When MgCd2ZnTe4 (space group R3m) is calculated with DFT-PBEsol, the unit cell volume (hexagonal axes) is 1556 Å³ and the number of atoms in the cell is 48. When NaCl-type InAs is calculated with r²SCAN+D3(BJ), the unit cell volume is 180.2 Å³, the number of atoms in the cell is 8 and the volume per atom is 22.53 Å³.